First-principles data

TiCoZnSb2 in Pm; r2SCAN+rVV10; volume of the conventional unit cell (Z = 16) 1594 Å³
Ga2B2N3As in Cm; r2SCAN; cell volume V (16 atoms) 169.2 Å³
ScMgFe4 in F-43m; r2SCAN; unit cell volume 351.8 Å³; number of atoms in the cell 24
Sc6MnNi in Aea2; r2SCAN; unit-cell volume 701.4 Å³; number of atoms in the cell 32; volume per atom 21.92 Å³
body-centered cubic K; r2SCAN; unit-cell volume 153.0 Å³; number of atoms in the cell 2
ordered Cs0.5K0.5H in P-3m1; r2SCAN+rVV10; volume of the conventional unit cell (4 atoms) 104.9 Å³
Hf2Ru2SiGe3 in Amm2; r2SCAN+rVV10; volume of the conventional unit cell 254.1 Å³; number of formula units Z 2; volume per atom 15.88 Å³
In3O4I in P4/mmm; PBE; unit cell volume (8 atoms) 142.2 Å³
Cu5AgNi2 in I4/mmm; SevenNet-l3i5 (machine-learned potential); volume of the conventional unit cell (16 atoms) 196.0 Å³; volume per atom 12.25 Å³
CaGeC2O6 in R-3; r2SCAN; unit-cell volume (hexagonal axes) 365.2 Å³; number of atoms in the cell 30; volume per atom 12.17 Å³
Zr6In2Al in P-62m; r2SCAN; volume of the conventional unit cell 202.9 Å³; number of formula units Z 1; volume per atom 22.54 Å³
In(CN2)F in Pmmm; HSE06; conventional cell volume 75.40 Å³; number of formula units Z 1; volume per atom 15.08 Å³
ordered CdS0.25Te0.25Se0.5 in Pc; HISS; unit cell volume (16 atoms) 464.5 Å³
CaFeMnP2 in I-4m2; TM; unit-cell volume 141.7 Å³; number of atoms in the cell 10
WO3 in P-421m; PET-MAD-S 1.6 (machine-learned potential); unit cell volume (Z = 4) 222.7 Å³
RbSnTe2 in I4/mcm; r2SCAN; unit-cell volume (Z = 4) 602.4 Å³
In4As3Bi in Amm2; SOGGA; volume of the unit cell 482.6 Å³; number of formula units Z 2; volume per atom 30.16 Å³
Zr6Al2S in P21/c; r2SCAN; volume of the unit cell (18 atoms) 380.2 Å³
SrMnBiF in P4/nmm; r2SCAN; volume of the conventional unit cell (8 atoms) 184.4 Å³
UCo2Ni2In in Imm2; r2SCAN+rVV10; volume of the conventional unit cell (12 atoms) 163.3 Å³; volume per atom 13.61 Å³
Cs2ThBr3Cl2I in Fmm2; MACE-MPA-0 (machine-learned potential); unit cell volume 1580 Å³; number of atoms in the cell 36
LuGa5 in Cmmm; r2SCAN; cell volume V (Z = 2) 216.6 Å³
Li2Ca7TlN2 in Cmmm; r2SCAN; volume of the unit cell (Z = 2) 625.7 Å³
ThTc4Ge2 in Pnnm; r2SCAN; unit-cell volume (14 atoms) 238.0 Å³
K2HoScS4 in P2/m; r2SCAN; volume of the unit cell 194.3 Å³; number of atoms in the cell 8
ZrC2 in I41/amd; MACE-MPA-0 (machine-learned potential) (remark: doubtful: it relaxed to a cell whose proportions differ from the given one's by over 8%); volume of the unit cell 192.3 Å³; number of atoms in the cell 12
BaZn in Pm-3m; PBEsol; volume of the conventional unit cell (2 atoms) 63.46 Å³; volume per atom 31.73 Å³
Ir2Co4Pt in C2; r2SCAN; conventional cell volume (Z = 2) 180.0 Å³
In2AlSb3 in P3m1; SevenNet-0 (machine-learned potential); cell volume (6 atoms) 205.9 Å³; volume per atom 34.32 Å³
MnMoN2 in P63/mmc; SevenNet-0 (machine-learned potential) (remark: not the ground state); unit cell volume 79.07 Å³; number of atoms in the cell 8
WMoAl4 in F222; PBE; volume of the unit cell 370.6 Å³; number of formula units Z 4
wurtzite InN in P63mc; GFN1-xTB (tight binding); volume of the unit cell 69.66 Å³; number of formula units Z 2